With DFT (r2SCAN), we obtain for orthorhombic Nb<sub>5</sub>Ta (No. 65) a number of electrons in occupied 5d states per Ta atom of 3.9, a centre of gravity of the occupied Ta 5d states with respect to the Fermi energy of -1.65 eV, a number of electrons in occupied 4d states per Nb atom of 4.3 and a centre of gravity of the occupied Nb 4d states with respect to the Fermi energy of -1.65 eV.
With DFT (r2SCAN), we obtain for the (10-2) monoclinic W<sub>17</sub>O<sub>47</sub> surface (No. 10) (O-terminated, with O beneath) a displacement of surface oxygen atoms away from the middle of the slab of 0.18 Å.